Formula  Symmetry  Method  Result
LTO La<sub>2</sub>NiO<sub>4</sub>  -  r2SCAN+U  bulk modulus 141 GPa
tetragonal Ba<sub>3</sub>Au  P4/mmm, tetragonal  r2SCAN  resistivity times mean free path along worst axis 38.8 ×10⁻¹⁶ Ω m²; spin polarisation of current 24 %